Simulation summary

| Formula | Method | Shortest interatomic distance across the interface [Å] | Interface dipole barrier [eV] |
|---|---|---|---|
| P-3m1 PtTe2(0001) grown on R3m MoS2(0001) | r²SCAN+rVV10 | 3.47 | -0.16 |
| R-3c Ti2O3(11-20) grown on Fm-3m MgO(100) | r²SCAN+rVV10 | 1.99 | 1.81 |